DFT results

With PBEsol+DMFT, we obtain for Ta4RuFe3 (space group P4/mmm) an electronic heat capacity coefficient of 74.896 mJ/(mol K²).

Calculations on a (100) slab of La₄CoBi₂ (space group I4/mmm, tetragonal) (5.0 Å thick film) with PBEsol+DMFT yield an electronic heat capacity coefficient of 11.018 mJ/(mol K²).

With PBEsol+DMFT, we obtain for VPd3 (space group Pm-3m) (+0.5% biaxial strain in the (001) plane) an electronic heat capacity coefficient of 75.12 mJ/(mol K²).

With PBEsol+DMFT, we obtain for MgHfNiZn (space group F4̄3m, cubic) an electronic heat capacity coefficient of 5.944 mJ/(mol K²).

With PBEsol+DMFT, we obtain for Ti₈Co₇Ir (space group I4/mmm, tetragonal) (12 GPa) an electronic heat capacity coefficient of 75.09 mJ/(mol K²).

Calculations on Fe₅B₂Si (space group I4/mcm, tetragonal) with PBEsol+DMFT yield an electronic heat capacity coefficient of 94.80 mJ/(mol K²).

Calculations on Rb2MoBr5I (space group I4mm) with PBEsol+DMFT yield an electronic heat capacity coefficient of 123.12 mJ/(mol K²).

With PBEsol+DMFT, we obtain for HfV₂Al₄ (space group I4/mmm, tetragonal) an electronic heat capacity coefficient of 8.064 mJ/(mol K²).

Calculations on Ti₂Cu₄Ni₂B (space group I4/mmm, tetragonal) with PBEsol+DMFT yield an electronic heat capacity coefficient of 34.515 mJ/(mol K²).

With PBEsol+DMFT, we obtain for Sc₃TiCo₁₆Au₄ (space group P4̄3m, cubic) an electronic heat capacity coefficient of 388.6 mJ/(mol K²).

With PBEsol+DMFT, we obtain for Co2Se3 (space group P21/m) an electronic heat capacity coefficient of 8.560 mJ/(mol K²).

With PBEsol+DMFT, we obtain for a 2D sheet of Ni₂PTe₂ (space group P6₃/mmc, hexagonal) (3-layer stack) an electronic heat capacity coefficient of 7.155 mJ/(mol K²).